DFT results

compound & symmetry & method & ion-clamped dielectric constant passed to AMSET \\
\hline
MgZnTe₂ & #115 & perturbation theory (r2SCAN) & 6.3 \\
Cs₂GeSe₃ & #12 & perturbation theory (r2SCAN) & 4.0 \\
In₄AsP₃ & #38 & perturbation theory (r2SCAN) & 10.3 \\